AgNi2F6 (space group P21/c, No. 14) by r²SCAN+rVV10 → unit-cell volume 214.6 Å³, number of atoms in the cell 18
Pt4Au5 (space group I4/mmm) by DFT (r2SCAN) → unit-cell volume 296.1 Å³, number of atoms in the cell 18, volume per atom 16.45 Å³
Ba2Te7O16 (space group P1) by hybrid DFT (HSE06) → unit-cell volume (Z = 1) 487.5 Å³
Ta10ZrV (space group C2/m, No. 12) by hybrid DFT (HSE06) → unit-cell volume 433.9 Å³, number of formula units Z 2
ZrNiSi4 (space group R-3m) by DFT (PBEsol) → unit-cell volume (hexagonal axes) 277.4 Å³, number of formula units Z 3
zinc-blende GaP by MACE-MPA-0 (machine-learned potential) → unit-cell volume 167.1 Å³, number of formula units Z 4
BeTi8Sn7F48 (space group Fm-3m, No. 225) by PBE0 → unit-cell volume (Z = 4) 4713 Å³, volume per atom 18.41 Å³
chalcopyrite CdSnAs2 (space group I-42d) by DFT (PBE) → unit-cell volume 476.9 Å³, number of atoms in the cell 16
ordered Hg0.75Zn0.25Te (space group Pc, No. 7) by DFT-LDA → unit-cell volume (16 atoms) 497.4 Å³
ZnGaAlSO3 (space group P1, No. 1) by HISS → unit-cell volume (7 atoms) 98.61 Å³
InGaAl2Se6 (space group R3, No. 146) by DFT (PBE) → unit-cell volume (hexagonal axes) 678.7 Å³, number of atoms in the cell 30, volume per atom 22.62 Å³
Zr2Zn2Al3In (space group Fmmm, No. 69) by DFT (r2SCAN) → unit-cell volume 561.9 Å³, number of atoms in the cell 32
ZrSiCSn (space group P3m1, No. 156) by rev-vdW-DF2 → unit-cell volume 215.8 Å³, number of atoms in the cell 12
alpha-ZnCl2 by PET-OMat-S (machine-learned potential) (remark: doubtful: it relaxed to a cell whose proportions differ from the given one's by over 8%) → unit-cell volume (Z = 4) 348.0 Å³
Fr2NaGdBr6 (space group Fm-3m, No. 225) by r²SCAN+rVV10 → unit-cell volume 1445 Å³, number of atoms in the cell 40, volume per atom 36.13 Å³
TaRh (space group P21/m) by optB88-vdW → unit-cell volume (Z = 2) 64.33 Å³
Li8Pb (space group I4/mmm, No. 139) by DFT-LDA → unit-cell volume (Z = 2) 333.2 Å³
Ag2MgHfO4 (space group C2/c, No. 15) by DFT (r2SCAN) → unit-cell volume (Z = 4) 432.6 Å³
La2NiO4 (space group I4/mmm) by PBE+U → unit-cell volume 193.9 Å³, number of atoms in the cell 14
BaSbO3 (space group R-3, No. 148) by MACE-MPA-0 (machine-learned potential) → unit-cell volume (hexagonal axes) 478.9 Å³, number of atoms in the cell 30
GeMoCSn (space group P3m1) by DFT (PBEsol) → unit-cell volume (Z = 1) 71.94 Å³
Hf2V5Ni3 (space group P-3m1) by DFT (r2SCAN) → unit-cell volume (10 atoms) 144.0 Å³
In4BP3Sb2 (space group R3m, No. 160) by DFT (PBEsol) → unit-cell volume (hexagonal axes) 779.2 Å³, number of atoms in the cell 30
CsLaTeSe (space group R3m) by DFT (PBEsol) → unit-cell volume (hexagonal axes) 458.6 Å³, number of formula units Z 3